Calculated properties

Sc2Pt9Sb (P4/mmm) / r2SCAN / maximum ρλ over the transport axes 24.7 ×10⁻¹⁶ Ω m²
BiAlRuO6 (P42nm) / r2SCAN / Al NQCC (absolute value) 4.10 MHz / highest-frequency Al NQR line 1.22 MHz / electric field gradient Vzz at Ru 13.4 ×10²¹ V/m² / ruthenium electric field gradient (EFG) asymmetry parameter 0.01 / Ru NQCC (absolute value) 150 MHz / highest-frequency Ru NQR line 44.9 MHz